* Sr3Nb2O7 (I4/mmm), neutral missing niobium atom (v_Nb), vs. pure elements, 24 atoms/cell: BEEF-vdW (remark: doubtful: it includes the strain energy of another functional's geometry) defect formation energy 4.93 eV
* CsRb3Se2 (P-4m2): PBEsol calculated lowest direct bandgap 1.794 eV
* Ca4Mg4Fe3H22 (P-43m): r2SCAN optical permittivity ε_opt 4.35, ε_ion 10.1, refractive index 2.09, optical anisotropy Δn 0.000, reflectivity below the band gap 0.124, electronic polarizability α_e 36.8 Å³ per formula unit
* Pt2S2SeTe (P21/m), 2 GPa: r2SCAN+D3(BJ) atomic volume 19.8 Å^3/atom
* Y8RhCu2 (C2/m): r2SCAN PDOS(E_F) of yttrium 4d orbitals per eV per atom of Y 0.72, PDOS(E_F) of rhodium 4d orbitals per eV per atom of Rh 0.24, PDOS(E_F) of copper 3d orbitals per eV per atom of Cu 0.065
* Ti4GaB6 (Pmmm): r2SCAN heat of formation -0.97 eV/atom
* Y3Ru4Al12(0001) slab (P63/mmc), top layer 3 Al, then Ru4Al2 and, on the other side, top layer Y3Al4, then 3 Al: r2SCAN surface energy averaged over both terminations 1.78 J m⁻², isotropic part of the mean tensile surface stress 0.7 N/m
* KAgPuS3 (P21/m): r2SCAN+rVV10 electron DOS mass m_de 16 m0, effective density of states for electrons at T = 300 K 1.5e+21 cm^-3, ΔE to next CB (same spin) 0.00 eV, effective mass of holes 1.9 m0, density-of-states mass m_d* for holes 5.5 m0, N_V (300 K) 3.3e+20 cm^-3
* SrFeTeO6 (C2): r2SCAN+U one-dimensional r.m.s. amplitude of vibration of strontium atoms at 0 K 0.042 Å, one-dimensional r.m.s. amplitude of vibration of iron atoms at 0 K 0.039 Å, one-dimensional r.m.s. amplitude of vibration of tellurium atoms at 0 K 0.031 Å, one-dimensional r.m.s. amplitude of vibration of oxygen atoms at 0 K 0.058 Å
* Rh5Al3 (Cmmm), +2% biaxial strain in the (010) plane, other dimensions held: BLYP electronic density of states near the Fermi level (within about 0.2 eV) 0.663 states/eV per atom
* skutterudite iridium triarsenide(100) slab, top layer a half-occupied layer of As, then As and Ir, from the bulk band edges: HSE06 CBM depth below vacuum 3.99 eV
* In2Al2N3As (Pm), -3% biaxial strain parallel to (001), zero out-of-plane strain: r2SCAN frequency of the lowest Γ-point optical mode (negative values denote imaginary frequencies) 52.35 cm⁻¹
* CaMg2Au4Zn (R-3m): r2SCAN average Ca Bader charge 1.44 e, average Mg Bader charge 1.60 e, average Au Bader charge -1.29 e, average Zn Bader charge 0.52 e
* Zr4Fe2Ga5 (P2/m): r2SCAN average Bader volume per Zr atom 15.2 Å3, average Bader volume per Fe atom 16.0 Å3, average Bader volume per Ga atom 20.1 Å3
* SrIr (P63/mmc): r2SCAN+rVV10 heat of formation -0.26 eV/atom
* ThHfC2 (R-3m): r2SCAN atomic volume 15.7 Å^3/atom
* ZnInGaSeS3 (P1): r2SCAN hole effective mass at 18 degrees from the crystallographic c direction 0.46 m0, m_h* (15° from b*) 1.6 m0, hole effective mass m_h* at 17° from the (100) normal 5.1 m0
* Rh2AgGa3 (P4/mmm): AM05 electronic density of states near the Fermi level (within about 0.2 eV) 0.355 states/eV per atom
* MgCdSeS (R3m): r2SCAN+rVV10 band-gap shift per unit pressure 41.9 meV/GPa, calculated volume deformation potential of the band gap a_V -2.35 eV, calculated direct band gap deformation potential ∂E_g,dir/∂ln V -2.35 eV, bulk modulus B 55.9 GPa
* Li4Co3OF11 (P1): r2SCAN+U electric field gradient V_zz at O -5.09 ×10²¹ V/m², asymmetry parameter η of the O EFG tensor 0.24, O quadrupolar coupling magnitude 3.15 MHz, highest nuclear quadrupole resonance frequency of oxygen 0.934 MHz
* CaScSi3O8(OH) (P-1): r2SCAN 3d-projected electron count per Sc site in the occupied bands 1.1, DOS-weighted average of E − E_VBM over occupied Sc 3d states -2.47 eV, 1s-projected electron count per H site in the occupied bands 0.3, DOS-weighted average of E − E_VBM over occupied H 1s states -6.52 eV, 3p-projected electron count per Si site in the occupied bands 0.9, DOS-weighted average of E − E_VBM over occupied Si 3p states -4.13 eV
* Ca5Cd3Br16 (Cm): r2SCAN+rVV10 atomic volume 31.4 Å^3/atom
* bradaczekite (NaCu4(AsO4)3): r2SCAN shear modulus 37.9 GPa, elastic modulus 98.9 GPa, Poisson's ratio σ 0.30, theoretical density 4.77 g/cm³, bulk modulus B 69.1 GPa, universal anisotropy index A^U 2.3
* Li2Ti3VN6 (C2/m), (131) surface: PBEsol vacuum work function 3.83 eV